First-principles data

Crystal & Space group & Theory & Remark & Result \\
\hline
InGaN2 & Pna21 & DFT (PBE) & - & unit-cell volume 219.8 Å³; number of formula units Z 4 \\
V3S4 & P6_3/m & DFT (r2SCAN) & - & unit-cell volume (Z = 2) 231.4 Å³ \\
CoBeAl & I4mm & DFT (r2SCAN) & - & unit-cell volume (Z = 2) 62.52 Å³ \\
NbTi2PbO6 & R32 & CHGNet 0.3.0 (machine-learned potential) & doubtful: it relaxed to a cell whose proportions differ from the given one's by over 8% & unit-cell volume (hexagonal axes, Z = 3) 360.6 Å³; volume per atom 12.02 Å³ \\
Ga2AsBi & I-42d & DFT (r2SCAN) & - & unit-cell volume (16 atoms) 431.6 Å³ \\
Pd4Ag4Ge & I4/mmm & HISS & - & unit-cell volume (Z = 2) 291.1 Å³; volume per atom 16.17 Å³ \\
FeMnSe2I & C2/m & r2SCAN+rVV10 & - & unit-cell volume (Z = 4) 501.6 Å³ \\
BaNd3N & Pm-3m & PET-OMat-S (machine-learned potential) & - & unit-cell volume (Z = 1) 147.1 Å³; volume per atom 29.43 Å³ \\
ZnS & P6_3mc & r2SCAN+D3(BJ) & - & unit-cell volume (Z = 16) 616.6 Å³; volume per atom 19.27 Å³ \\
FeLa2SrO5 & I4/mcm & PBE+U & - & unit-cell volume (Z = 4) 555.5 Å³ \\
InAg2Y3 & P4/mmm & DFT (r2SCAN) & - & unit-cell volume 148.6 Å³; number of formula units Z 1; volume per atom 24.76 Å³ \\
calcite-type InBO3 & R-3c & vdW-DF-cx & - & unit-cell volume (hexagonal axes, 30 atoms) 316.2 Å³ \\